DFT results

LiFeHf2O6 (Amm2) | HSE06 (remark: not the ground state) | total magnetic moment: 5.0 μB per formula unit
Ba<sub>3</sub>Sc<sub>2</sub>O<sub>5</sub>Cl<sub>2</sub> (I4/mmm) | r2SCAN | total magnetic moment: 0.00 μB per formula unit
KThPt<sub>4</sub> (R32) | r2SCAN | total magnetic moment: 0.00 μB per formula unit
Lu2Zr2O7 (C2/m) | r2SCAN+rVV10 | total magnetic moment: 0.00 μB per formula unit
LiCo6B4 (P-6m2) | PBE (remark: another spin order may be lower) | total magnetic moment: 1.29 μB per formula unit
full-Heusler Fe<sub>2</sub>VSn | r2SCAN0 | total magnetic moment: 3.46 μB per formula unit
GdTe (Fm-3m) | r2SCAN | total magnetic moment: 0.00 μB per formula unit
NaBiMn<sub>2</sub>O<sub>6</sub> (R3) | r2SCAN+U | total magnetic moment: 6.0 μB per formula unit